Computed values

SevenNet-0 (machine-learned potential) gives a neutral indium vacancy (V_{In}) in InSc2N3 in #123 (48-atom supercell, referenced to the pure elements) a defect formation enthalpy ΔHf of 2.16 eV.

r2SCAN+U and HSE06 gives IrCrF6 in #148 a frequency of the highest polar LO mode of 674 cm-1.

r²SCAN predicts that Pt3FeSc2Si4 in #115 has a B0 of 155 GPa.

r2SCAN+U gives Na2LiUBr6 in P21/c an E_hull of 38 meV per atom and a density ρ of 4.37 g/cm³.

r²SCAN predicts that Hf4Ca3SrO12 in #6 has an elastic constant C44 of 101 GPa, an elastic constant C55 of 108 GPa, an elastic constant C66 of 90.8 GPa, an elastic constant C15 of 4.7 GPa, an elastic constant C25 of 0.7 GPa and an elastic constant C35 of 2.9 GPa.

r²SCAN gives an aluminum–nitrogen defect pair (Al_{Si}–N_{O}) in Si2N2O in #36 a charge-state transition level (0/−) referenced to the VBM of 0.90 eV and a charge-state transition level (−/2−) referenced to the VBM of 2.84 eV.

HSE gives Ti3La2O9 in #2 a computed smallest direct band-gap energy Eg,dir of 4.25 eV and a computed band gap including spin-orbit coupling of 4.24 eV.

r²SCAN predicts that Ga3CuGd2 in #156 has an electronic density of states at the Fermi level N(EF) of 0.16 per eV per atom.

r2SCAN+rVV10 predicts that ZrBa6S8 in #225 has an E_hull of 46 meV per atom, a crystal binding energy relative to isolated atoms of 5.24 eV per atom and a density ρ of 3.97 g/cm³.

r2SCAN+rVV10 gives C11H16Cl4 in #4 a computed smallest direct band-gap energy Eg,dir of 3.72 eV.

r2SCAN+SOC predicts that La2Pd2Cu in C2/m has a computed band gap of 0.00 eV.

r²SCAN predicts that ScAgRa2O4 in #123 has an effective static dielectric constant seen by a point charge of 18.0.

r2SCAN+rVV10 predicts that IrSc6O12 in #148 (remark: the magnetic order is undecided) has a net magnetic moment μ of 0.16 μB per atom.

HSE predicts that Ni4PtCo in #10 (remark: doubtful: it relaxed to a cell whose proportions differ from the given one's by over 8%) has an average volume per atom of 12.2 Å³ per atom.

r²SCAN gives YbRaF5 in #15 a crystal binding energy relative to isolated atoms of 5.27 eV per atom, a density ρ of 7.61 g/cm³ and a formation energy E_f calculated with spin–orbit coupling (SOC) of -4.159 eV per atom.

r²SCAN predicts that CuAuSe4 in P21/m has a mean Bader charge on copper atoms of 0.43 e, a mean Bader charge on gold atoms of 0.16 e and a mean Bader charge on selenium atoms of -0.15 e.

r²SCAN gives a randomly substituted solid solution of (WxTa1−x)2B (x = 0.25) in #140 (remark: The cell didn't keep the structure that is given, since the atoms of one kind of site moved 0.22 Å together, so its values are those of a distorted form) an alloy formation energy relative to the end members of -23.8 meV per atom, an enthalpic interaction parameter of -0.191 eV per shared site, a density ρ of 15.68 g/cm³ and a V/V_Vegard − 1 of -0.2 %.

r²SCAN gives the (0001) facet of RuW2N in #187 a work function φ of 5.75 eV.

r²SCAN gives InNi2Ca2 in #15 a small-sphere absorption in water over the 400–700 nm range of 22 μm²/μm³ and a small-sphere absorption in water over the 700–1350 nm range of 5.4 μm²/μm³.

PET-MAD-S 1.6 (machine-learned potential) predicts that MgGeTe2 in #123 has a C44 of 27.25 GPa, a Hill-averaged Poisson ratio of 0.203, a vL (polycrystal) of 4.133 km/s, a speed of sound (shear waves, polycrystal) of 2.524 km/s and a Debye temperature derived from elastic moduli of 278.0 K.

HSEsol predicts that a 2D sheet of PtSnVSe6 in #8 (layer count 1) has a net magnetic moment μ of 0.11 μB per atom.

r²SCAN gives DyGa2 in P6/mmm a number of electrons in occupied 5d states per Dy atom of 2.0, an occupied Dy 5d band centre relative to EF of -2.10 eV, a number of electrons in occupied 4s states per Ga atom of 0.9, an occupied Ga 4s band centre relative to EF of -7.30 eV, a number of electrons in occupied 4p states per Ga atom of 2.3 and an occupied Ga 4p band centre relative to EF of -2.89 eV.

G0W0 with spin-orbit coupling gives In3AgAs2Se2 in #42 a computed band gap of 0.32 eV.

r²SCAN gives NaHg6Tl in P4/mmm a number of electrons in occupied 5d states per Hg atom of 10, an occupied Hg 5d band centre relative to EF of -7.24 eV, a number of electrons in occupied 6s states per Tl atom of 1.9, an occupied Tl 6s band centre relative to EF of -6.10 eV, a number of electrons in occupied 6p states per Tl atom of 2.2 and an occupied Tl 6p band centre relative to EF of -3.27 eV.